{"compound": "Au8 Ga4 La1", "space_group": "I4/mmm", "method": "r2SCAN meta-GGA", "intensity reflection coefficient at 450 nm [%]": 61, "intensity reflection coefficient at 550 nm [%]": 70, "intensity reflection coefficient at 633 nm [%]": 75, "intensity reflection coefficient at 650 nm [%]": 76}
{"compound": "As2 S3 Sb1 Y6", "space_group": "C2/m", "method": "r2SCAN meta-GGA", "intensity reflection coefficient at 450 nm [%]": 27, "intensity reflection coefficient at 550 nm [%]": 21, "intensity reflection coefficient at 633 nm [%]": 17, "intensity reflection coefficient at 650 nm [%]": 16}